Calculated properties

SrCuZn2Ga (No. 44); r2SCAN+SOC; unit cell volume: 194.1 Å³; number of formula units Z: 2; volume per atom: 19.41 Å³
MgCuO2 (Amm2); MACE-MPA-0 (machine-learned potential); unit cell volume: 88.95 Å³; number of atoms in the cell: 8
Sc2TaNbO8 (No. 3); MACE-MPA-0 (machine-learned potential); unit cell volume: 144.2 Å³; number of formula units Z: 1
La2Ni2Sn (No. 71); PBEsol; unit cell volume (10 atoms): 213.7 Å³
MgGeP2 (No. 43); MACE-MPA-0 (machine-learned potential); unit cell volume (Z = 8): 714.1 Å³
Sr2LaNbO6 (No. 148); MS-B86bl; unit cell volume (hexagonal axes): 466.4 Å³; number of formula units Z: 3; volume per atom: 15.55 Å³
Mg2TaPt3 (No. 123); MACE-MPA-0 (machine-learned potential); unit cell volume: 96.22 Å³; number of formula units Z: 1; volume per atom: 16.04 Å³
BaMn2O4 (No. 60); r2SCAN+U; unit cell volume: 399.0 Å³; number of formula units Z: 4
Na3AlCSe (No. 46); PBEsol; unit cell volume: 478.7 Å³; number of formula units Z: 4
BaPbZr2O6 (No. 25); PBE; unit cell volume: 152.5 Å³; number of atoms in the cell: 10
fluorite-type CoSi2; LDA; unit cell volume (Z = 4): 147.3 Å³
BaAlTe2F (No. 123); LDA; unit cell volume (Z = 1): 123.8 Å³; volume per atom: 24.77 Å³